Simulation summary

InIr<sub>2</sub>Ti (I4/mmm), cell parameters taken from HfIr<sub>2</sub>In; PBEsol+DMFT; electronic heat capacity coefficient γ 2.924 mJ/(mol K²)